DFT results

Crystal  Space group  Theory  Result
Rb2SiO3  Cmcm  HSE06  unit cell volume 446.6 Å³; number of atoms in the cell 24
Sc₂InTe  R3̄m  MACE-MPA-0 (machine-learned potential)  unit cell volume (hexagonal axes, Z = 3) 299.2 Å³
InZrAg  P6₃/mmc  LDA  unit cell volume (Z = 2) 115.3 Å³
SnSi₄C₃Ge₂  R3m  PBE  unit-cell volume (hexagonal axes) 471.8 Å³; number of formula units Z 3
HfPtGe  Pnma  HSE12s  volume of the unit cell 200.9 Å³; number of atoms in the cell 12; volume per atom 16.74 Å³
Ag7Sn3  C2/m  GAM  volume of the conventional unit cell 414.9 Å³; number of formula units Z 2; volume per atom 20.75 Å³
NiCuGa  P4mm  r2SCAN  unit-cell volume (Z = 2) 71.04 Å³
Rb₂Ag₂TiSe₄  C222  r2SCAN+rVV10  unit-cell volume 509.4 Å³; number of atoms in the cell 18
Bi₂O₃ (bismuth sesquioxide)  P31c  HSE06+D3  volume of the conventional unit cell 299.6 Å³; number of atoms in the cell 20; volume per atom 14.98 Å³
AlInGa₂As₄  P4̄2m  PBEsol  volume of the conventional unit cell (8 atoms) 192.4 Å³; volume per atom 24.05 Å³
WOF₄ (tungsten(VI) oxytetrafluoride)  P1̄  r2SCAN+D4  volume of the conventional unit cell 170.5 Å³; number of atoms in the cell 12
MoMnAs  F4̄3m  PBEsol  conventional cell volume 173.8 Å³; number of atoms in the cell 12